Computed values

Formula, Symmetry, System, Method, Volume [Å^3/atom]
Nb2W5, R-3m, -0.5% biaxial strain in the (0001) plane, PET-MAD-S 1.6 (machine-learned potential), 16.4
ZrSiSe4, C2/m, -, r2SCAN+rVV10, 26.3
CsPbTeF, P-6m2, -, r²SCAN, 32.9
Ti5Sn2As2, Cmce, -, r²SCAN, 18.2